First-principles data

According to r2SCAN, hexagonal YbCu2 (P63/mmc) has a cell volume (Z = 4) of 195.0 Å³. At the r²SCAN+D3(BJ)-ATM level, In3Zn (Pm-3m) shows a volume of the unit cell of 91.48 Å³ and a number of atoms in the cell of 4. At the PBE level, hexagonal K5NaSe3 (P-62m) shows a conventional cell volume (Z = 1) of 339.4 Å³. At the PET-OMAD-S (machine-learned potential) level, tetragonal LiAlSi (P4/nmm) shows a volume of the conventional unit cell of 104.3 Å³ and a number of atoms in the cell of 6. According to MACE-MPA-0 (machine-learned potential), tetragonal Au5Si3 (P4/mmm) has a conventional cell volume of 139.9 Å³ and a number of formula units Z of 1. According to r²SCAN+rVV10, Fr4SnTe4 (P-43m) has a unit cell volume of 459.1 Å³, a number of formula units Z of 1 and a volume per atom of 51.01 Å³. At the rev-vdW-DF2 level, rhombohedral BaPdZnAl (R3m) shows a cell volume V (hexagonal axes) of 298.9 Å³ and a number of formula units Z of 3. According to r²SCAN+rVV10, rhombohedral Cd2Hg2S3Se (R3m) has a cell volume V (hexagonal axes) of 626.9 Å³ and a number of atoms in the cell of 24. At the LDA level, tetragonal Mg3ZnS4 (P4/mmm) shows a cell volume of 132.2 Å³ and a number of formula units Z of 1. According to r²SCAN+U, MgNi3Ge2O8 (R-3m) has a cell volume V (hexagonal axes) of 419.6 Å³ and a number of atoms in the cell of 42. At the r2SCAN level, rhombohedral Nb3Ru2Mo2 (R-3m) shows a conventional cell volume (hexagonal axes) of 334.1 Å³, a number of formula units Z of 3 and a volume per atom of 15.91 Å³. At the SevenNet-l3i5 (machine-learned potential) level, monoclinic Li2SnGeSeS3 (Cm) shows a unit cell volume of 372.9 Å³ and a number of formula units Z of 2. At the r²SCAN+rVV10 level, orthorhombic Sr4Rh (Cmmm) shows a cell volume of 440.1 Å³, a number of formula units Z of 2 and a volume per atom of 44.01 Å³. At the GFN1-xTB (tight binding) level, orthorhombic ScTi3C4 (Cmmm) shows a cell volume of 160.4 Å³ and a number of formula units Z of 2. According to MACE-MPA-0 (machine-learned potential), tetragonal HfZr2VN4 (P4mm) has a unit-cell volume (8 atoms) of 91.62 Å³. According to PBEsol, TiAl (P4/mmm) has a cell volume V (Z = 3) of 98.18 Å³. According to MACE-MPA-0 (machine-learned potential), SrH2 (Fm-3m) has a volume of the unit cell of 201.8 Å³ and a number of formula units Z of 4. At the PBE level, orthorhombic SrMnF4 (Cmc21) shows a cell volume (24 atoms) of 366.5 Å³ and a volume per atom of 15.27 Å³. At the PBE level, HfZr2O6 (P-3m1) shows a conventional cell volume of 99.48 Å³ and a number of atoms in the cell of 9. At the PBE level, monoclinic ZrTiO4 (P21/m) shows a cell volume V (12 atoms) of 133.3 Å³. According to r2SCAN, trigonal Rh6SiAsP (P3m1) has a cell volume V of 131.0 Å³ and a number of atoms in the cell of 9. According to PBE, hexagonal MoN2 (P63/mmc) has a volume of the unit cell of 57.48 Å³ and a number of formula units Z of 2. At the HSE06 level, SrLaAgSeTe2 (Cmcm) shows a conventional cell volume of 740.2 Å³, a number of atoms in the cell of 24 and a volume per atom of 30.84 Å³. According to r²SCAN+U, tetragonal LiMg6NiO8 (I4/mmm) has a volume of the unit cell of 290.2 Å³ and a number of atoms in the cell of 32. According to r2SCAN, tetragonal ScCu2 (I4/mmm) has a unit cell volume of 88.98 Å³ and a number of atoms in the cell of 6. At the r²SCAN+rVV10 level, cubic Ba3AsI3 shows a conventional cell volume (Z = 1) of 320.7 Å³. At the r2SCAN level, tetragonal ScTi2PtN (I4/mcm) shows a unit cell volume (20 atoms) of 288.8 Å³. According to SevenNet-l3i5 (machine-learned potential), orthorhombic Al3Mo2 (Fmmm) has a volume of the conventional unit cell of 317.7 Å³ and a number of atoms in the cell of 20. According to vdW-DF3-opt1, wurtzite BeTe (P63mc) has a unit cell volume of 89.22 Å³, a number of formula units Z of 2 and a volume per atom of 22.30 Å³. According to r²SCAN+rVV10, Sr2Hf3Zn7 (R-3m) has a volume of the unit cell (hexagonal axes, 72 atoms) of 1603 Å³ and a volume per atom of 22.26 Å³. According to HSE06, monoclinic NaO2H (P21) has a conventional cell volume of 80.64 Å³ and a number of formula units Z of 2. At the LDA level, orthorhombic InAl4Sb5 (Imm2) shows a unit cell volume of 586.9 Å³, a number of formula units Z of 2 and a volume per atom of 29.34 Å³.